[hybrid DFT (HSE06)] CuAl₂CrTi₂S₈ (Cm): clamped-ion dielectric permittivity ε(∞) = 7.81, index of refraction (n) = 2.79, n_max − n_min = 0.112, normal-incidence reflectance below the band gap = 0.224, αe = 41.6 Å³ per formula unit
[DFT (r2SCAN)] YNbO₄ (P2/c): clamped-ion dielectric permittivity ε(∞) = 4.55, wavenumber of the lowest optical phonon at the Γ point = 138 1/cm, wavenumber of the highest vibrational mode at the Brillouin zone center with TO–LO splitting = 842 1/cm
[hybrid DFT (HSE06)] GdVO₃ (Pnma): clamped-ion dielectric permittivity ε(∞) = 4.81, index of refraction (n) = 2.19, n_max − n_min = 0.037, normal-incidence reflectance below the band gap = 0.140, αe = 7.70 Å³ per formula unit
[r2SCAN and r2SCAN+rVV10] AsTeSe₂ (P1): clamped-ion dielectric permittivity ε(∞) = 8.11, ionic dielectric constant ε_ion = 1.18, index of refraction (n) = 2.85, n_max − n_min = 0.567, normal-incidence reflectance below the band gap = 0.231, αe = 21.4 Å³ per formula unit
[DFT (r2SCAN)] Ba2CaTeO6 (Fm-3m): clamped-ion dielectric permittivity ε(∞) = 3.68, ionic dielectric constant ε_ion = 13.4, index of refraction (n) = 1.92, n_max − n_min = 0.000, normal-incidence reflectance below the band gap = 0.099, αe = 16.8 Å³ per formula unit
[r2SCAN and HSE06] AgCu2F6 (P21/c): clamped-ion dielectric permittivity ε(∞) = 2.85, ionic dielectric constant ε_ion = 2.84, index of refraction (n) = 1.69, n_max − n_min = 0.207, normal-incidence reflectance below the band gap = 0.066, αe = 10.3 Å³ per formula unit
[hybrid DFT (HSE06)] TlSmS₂ (R3̄m): clamped-ion dielectric permittivity ε(∞) = 6.39, index of refraction (n) = 2.53, n_max − n_min = 0.081, normal-incidence reflectance below the band gap = 0.187, αe = 16.5 Å³ per formula unit
[r2SCAN+U and HSE06] TaVO₄ (P2/c): clamped-ion dielectric permittivity ε(∞) = 4.98, ionic dielectric constant ε_ion = 16.9, index of refraction (n) = 2.23, n_max − n_min = 0.062, normal-incidence reflectance below the band gap = 0.145, αe = 8.94 Å³ per formula unit